Calculated properties

(10$\bar{1}$3)-oriented HfMoC$_2$ surface in P6$_3$/mmc, No. 194; DFT (r2SCAN); electron work function 3.6 eV
(104)-oriented FeCo$_4$Al$_3$ surface in P4/mmm, No. 123; RPBE; electron work function 4.7 eV
(411)-oriented Na$_8$Cd surface in I4/mmm, No. 139; r2SCAN+rVV10; electron work function 2.9 eV
(101)-oriented Rh$_2$TiAl surface in I4/mmm, No. 139, terminated by a half layer of Ti, with Rh beneath; DFT (r2SCAN); electron work function 3.2 eV
(100)-oriented Sc$_5$Co surface in C2/m, No. 12, 15.2 Å thick; HSEsol; electron work function 3.2 eV
(001)-oriented low-temperature Mn$_4$Al$_{11}$ surface, Mn-terminated, with 2 Al beneath; DFT (r2SCAN); electron work function 4.3 eV
(100)-oriented Y$_2$Au$_2$In surface in P4/mbm, No. 127, In-terminated, with Au beneath; DFT (r2SCAN); electron work function 4.3 eV
ZrPd in Cmcm, (010) surface, ending in Zr over Pd; DFT (r2SCAN); electron work function 3.8 eV
(221)-oriented Zr$_2$N surface in P4$_2$/mnm, No. 136; DFT-PBEsol; electron work function 3.2 eV
(101)-oriented YCu$_2$O$_4$ surface in I4$_1$/a, No. 88, O-terminated, with O and 3 Cu beneath; DFT (r2SCAN); electron work function 6.5 eV
(10$\bar{1}$0)-oriented Hf$_3$O surface in R$\bar{3}$c, No. 167; DFT-PBEsol; electron work function 3.2 eV
WTc4Si3 in I4/mcm, (110) surface; DFT (r2SCAN); electron work function 4.8 eV
(001)-oriented V$_3$Cr$_2$ surface in I4/mmm, No. 139; DFT (r2SCAN); electron work function 3.4 eV
(001)-oriented Pd$_5$Te surface in C2/m, No. 12, terminated by a half layer of Te, with Pd beneath; DFT (r2SCAN); electron work function 4.8 eV
(010)-oriented Sc$_2$HfSe$_4$ surface in Cmmm, No. 65; DFT (r2SCAN); electron work function 4.1 eV
(112)-oriented LaZrPd$_6$ surface in P4/mmm, No. 123; DFT (r2SCAN); electron work function 4.0 eV
(010)-oriented Sr$_5$NiPt$_2$Zn$_2$ surface in Cmcm, No. 63, NSP calculation; DFT (r2SCAN); electron work function 2.2 eV
(001)-oriented MgIr$_2$O$_6$ surface in P4$_2$/mnm, No. 136, MgO$_2$-terminated, with IrO$_2$ beneath; DFT (r2SCAN); electron work function 4.3 eV
(103)-oriented LaIr$_2$Ge$_2$ surface in P4/nmm, No. 129; r2SCAN+rVV10; electron work function 4.2 eV
(110)-oriented NbNiAl$_2$ surface in P4/mmm, No. 123, 10.1 Å thick; r2SCAN+rVV10; electron work function 4.5 eV
(101)-oriented CaAu$_2$Ge$_2$ surface in I4/mmm, No. 139, Ca-terminated, with Au beneath; DFT (r2SCAN); electron work function 2.6 eV
(010)-oriented YMg$_5$Rh$_6$ surface in Cmmm, No. 65, YMgRh$_2$-terminated, with Mg$_2$Rh$_2$ beneath; DFT (r2SCAN); electron work function 3.8 eV
(100)-oriented Hf$_4$Zn$_2$O surface in C2/m, No. 12; DFT (r2SCAN); electron work function 4.0 eV
(011)-oriented La$_2$YRhAl$_3$Si$_2$ surface in Amm2, No. 38, Al-terminated, with LaRhAl beneath; DFT (r2SCAN); electron work function 3.6 eV
(211)-oriented Sr$_3$Ru$_4$Ga$_4$ surface in I$\bar{4}$3m, No. 217, terminated by a half layer of Ga, with SrRuGa beneath; DFT (r2SCAN); electron work function 3.4 eV
(100)-oriented SrMgAg surface in P4/nmm, No. 129, 9.1 Å thick; DFT (r2SCAN); electron work function 3.0 eV
(100)-oriented Ti$_3$MoC$_4$ surface in I4/mmm, No. 139, 8.6 Å thick; DFT-PBEsol; electron work function 4.1 eV
(10$\bar{1}$0)-oriented NiAs-type AlAs surface; DFT (r2SCAN); electron work function 5.4 eV
(001)-oriented Y$_3$Au$_2$Al surface in P4/mmm, No. 123, Y-terminated, with Al beneath; DFT (r2SCAN); electron work function 3.4 eV
(0001)-oriented SrLaGa$_4$ surface in P6/mmm, No. 191, terminated by a half layer of Sr, with 2 Ga beneath; DFT (r2SCAN); electron work function 1.9 eV
(20$\bar{2}$1)-oriented ScRu$_3$Be$_2$Al$_6$ surface in P6/mmm, No. 191; DFT (r2SCAN); electron work function 4.4 eV
(110)-oriented cubic SrFeO$_3$ surface; DFT (r2SCAN); electron work function 5.8 eV